First-principles data

When Ti2Zn3Al3 (space group P4mm) is calculated with r2SCAN meta-GGA, the unit cell volume (8 atoms) is 119.4 Å³.

We ran DFT (PBE) on Ag3Pt (space group Pm-3m) and found that its unit-cell volume (Z = 1) is 68.35 Å³.

When Cu2Al2S2TeSe (space group Pm) is calculated with HSE06 hybrid DFT, the unit cell volume is 345.7 Å³, the number of formula units Z is 2 and the volume per atom is 21.61 Å³.

We ran MACE-MPA-0 (machine-learned potential) on Sc5Ag4Sn (space group P4/mmm) and found that its cell volume V is 208.2 Å³ and its number of atoms in the cell is 10.

We ran r2SCAN meta-GGA on ordered Ba2Si0.5Ge0.5 (space group R-3m) and found that its cell volume V (hexagonal axes) is 770.0 Å³, its number of atoms in the cell is 18 and its volume per atom is 42.78 Å³.

When CuRh2O4 (space group Fd-3m) is calculated with DFT (PBEsol), the cell volume V (Z = 8) is 607.9 Å³.

We ran r2SCAN meta-GGA on LiAuF2 (space group P42/mcm) and found that its unit-cell volume is 121.8 Å³, its number of formula units Z is 2 and its volume per atom is 15.23 Å³.

When GeSi2N4 (space group P21/m) is calculated with DFT (PBEsol), the unit-cell volume (Z = 2) is 155.0 Å³ and the volume per atom is 11.07 Å³.